Computed values

r²SCAN+SOC predicts that holes in SnAg₂BaSeS₃ in No. 1 (remark: The undoped crystal's own electrons and holes change the coefficient by 10 μV/K or more up to 10¹⁸ per cm³ at 900 K, and the second set's often at heavier doping and lower temperature too. Those values hang on the gap, and on giving electrons and holes the same relaxation time. r2SCAN usually makes a gap too narrow. HSE06 gives these bands a gap of 1.21 eV) has a Seebeck coefficient (1e+18 cm⁻³ doping, 900 K) of 332 uV/K, a Seebeck coefficient (1e+19 cm⁻³ doping, 900 K) of 344 uV/K and a Seebeck coefficient (1e+20 cm⁻³ doping, 900 K) of 166 uV/K.

r²SCAN+SOC gives CdHg₃Te₄ in No. 31 (remark: The undoped crystal's own electrons and holes change the coefficient by 10 μV/K or more up to 10¹⁹ per cm³ at 300 K, up to 10¹⁹ at 600 K and up to 10²⁰ at 900 K, and the second set's often at heavier doping and lower temperature too. Those values, of which some even have their sign reversed, hang on the gap, and on giving electrons and holes the same relaxation time. r2SCAN can close a real gap) an intrinsic Seebeck coefficient at room temperature with DOS scattering of -81 uV/K, an intrinsic Seebeck coefficient at 600 K with DOS scattering of -60 uV/K and an intrinsic Seebeck coefficient at 900 K with DOS scattering of -53 uV/K.